First-principles data

## Fe3CrO6 [Cm]
r²SCAN+U results
density ρ: 4.79 g/cm3
decomposition energy (negative if stable): 48 meV per atom